First-principles data

According to PBEsol, Sn₃S₂BrCl (Cm) (same cell size and shape as Pb₃S₂BrCl) has an avg. NN distance rNN of 2.723 Å and an average distance from the Sn site to its 6 nearest neighbors of 2.954 Å. According to r²SCAN, Sn₅Ni₃Ca₂ (Cmc2₁) has a Fermi-level density of states of 0.29 per eV per atom. At the r²SCAN level, ZnCo₂ZrHf (Imm2) shows a Fermi-level density of states of 0.53 per eV per atom. At the MVS level, Ti₅Si (R32) (at 5 GPa) shows a density of states N(E) averaged over approximately EF ± 0.2 eV of 0.670 states/eV per atom.